* Zr36Au17BC18 (P-6m2, #187): DFT-r2SCAN unit cell volume (Z = 1) 1215 Å³
* Hg3Zn2SeTe4 (R3m, #160): optB88-vdW unit cell volume (hexagonal axes) 947.4 Å³, number of atoms in the cell 30, volume per atom 31.58 Å³
* SrLaZn2Si2 (Pmma): DFT-r2SCAN unit cell volume (Z = 2) 276.8 Å³
* Ir5Ga3 (Cmmm, #65): MACE-MPA-0 (machine-learned potential) unit cell volume 231.1 Å³, number of formula units Z 2
* AgLa3O5 (Pm): DFT-r2SCAN unit cell volume 325.8 Å³, number of formula units Z 2
* Ti2HgC2 (P4mm, #99): DFT-r2SCAN unit cell volume (Z = 1) 84.70 Å³, volume per atom 16.94 Å³
* CuInSnS4 thiospinel (Imma, #74): DFT-r2SCAN unit cell volume (28 atoms) 582.4 Å³
* Ti3O3N2 (Cmcm, #63): DFT-PBEsol unit cell volume (Z = 4) 361.0 Å³
* PtCu (P4/mmm, #123): OFR2 unit cell volume 26.66 Å³, number of atoms in the cell 2
* CoIBr (Cc): r²SCAN+U+rVV10 unit cell volume 389.2 Å³, number of formula units Z 4
* Fr3KF4 (Cmmm, #65): DFT-r2SCAN unit cell volume (16 atoms) 428.2 Å³
* WSi3O8 (Pmm2, #25): DFT-PBE unit cell volume 214.0 Å³, number of atoms in the cell 24
* KGeF2Cl (P21/m, #11): DFT-PBEsol unit cell volume 214.2 Å³, number of formula units Z 2
* YAu2Si2 (I4/mmm, #139): DFT-HSE06 unit cell volume (Z = 2) 183.1 Å³
* NiMn2Se4 (Fd-3m, #227): SevenNet-l3i5 (machine-learned potential) unit cell volume (56 atoms) 1065 Å³
* Ba2LuTaO6 (I4/m, #87): DFT-r2SCAN unit cell volume 295.8 Å³, number of atoms in the cell 20